First-principles data

We ran PBEsol on NbTiMo (I4mm) and found that its density of states within about 0.2 eV of the Fermi level is 1.397 states/eV per atom, its mean Fermi velocity is 3.249 10⁵ m/s, its Drude plasma energy (mean over directions) is 5.503 eV, its Drude plasma energy (in the basal plane) is 6.024 eV, its Drude plasma energy (along c) is 4.274 eV and its resistivity times mean free path, ρλ (mean over directions) is 6.620 10⁻¹⁶ Ω m². We ran PBEsol+DMFT at 600 K with U = 5.7 eV and J = 0.4 eV, paramagnetic on calcite-type chromium borate (u: 5.7, j: 0.4, double counting: following, kelvin: 600) and found that its paramagnet's gap by DMFT is 2.8 eV, its paramagnet's largest lasting local moment along one axis by DMFT is 2.9 μB and its largest instantaneous local moment along one axis by DMFT is 3.03 μB. When KLi₂Bi (Fm3̄m) is calculated with PBE, the net magnetic moment is 0.00 μB per atom. When MgCoGe (P4/nmm) is calculated with r2SCAN, the density is 5.69 g/cm³, the energy above competing phases is -1 meV/atom, the cohesive energy is 3.65 eV/atom and the states at Fermi level is 0.41 per eV per atom. When CrRhPt₂ (P3₁21) is calculated with r2SCAN, the largest atomic moment is 2.90 μB, the magnetisation is 0.49 T, the size of the spin polarisation at Fermi level is 39 % and the lead of parallel spins over the best other order is 10 meV per magnetic atom. When LiTlO (Pmmn) is calculated with HSE06, the calculated least direct gap is 1.61 eV. We ran EAM (force field) on AgCuPt (F4̄3m) and found that its elastic constant C11 is 154.2 GPa, its elastic constant C12 is 103.1 GPa and its elastic constant C44 is -8.73 GPa. We ran PBE on K₂NaGaF₆ (Fm3̄m) and found that its net magnetic moment is 0.00 μB per atom. We ran r2SCAN on KCuSe (P6₃/mmc) and found that its density is 4.18 g/cm³ and its cohesive energy is 3.23 eV/atom. When LiTaIrGa (F4̄3m) is calculated with r2SCAN, the volume is 14.3 Å³ per atom. We ran vdW-DF3-opt2 on CsRbO (R-3m) and found that its formation energy is -1.13 eV per atom. When CaLa (P4/mmm) is calculated with PBEsol, the density is 4.010 g/cm³, the mean distance to the nearest neighbour is 3.628 Å, the mean distance from Ca to its 12 nearest neighbours is 3.749 Å and the mean distance from La to its 12 nearest neighbours is 3.749 Å. We ran PBEsol on HfNbC2 (P4/mmm) (1 + 1 superlattice) and found that its shear modulus (Hill average) is 212.3 GPa, its Young's modulus (Hill average) is 510.1 GPa, its Drude plasma energy (mean over directions) is 6.080 eV, its Drude plasma energy (in the basal plane) is 5.875 eV, its Drude plasma energy (along c) is 6.470 eV and its resistivity times mean free path, ρλ (mean over directions) is 10.03 10⁻¹⁶ Ω m². We ran r2SCAN on Ir₂CS (P6₃/mmc) (remark: without LO-TO splitting) and found that its highest zone-center phonon frequency is 384 cm⁻¹. When Ba₂ZrS₄ (Cmce) (temperature: 300) is calculated with Boltzmann equation in PET-MAD, on a structure that the potential relaxed and DFT didn't, the share of the lattice thermal conductivity that is tunnelling between modes at 300 K by the Boltzmann equation in a learned potential is 27 %, the share of the heat-carrying phonons' scattering that is by four-phonon collisions at 300 K by the Boltzmann equation in a learned potential is 15 % and the free path beyond which half of the heat is carried at 300 K by the Boltzmann equation in a learned potential is 2.6 nm. When lithium indium oxide (I4₁/amd) is calculated with GLLB-SC, the mean electron effective mass is 0.35 electron masses.